First-principles data

TiWRe2 (R-3m); DFT-PBEsol; bulk modulus B_0: 302 GPa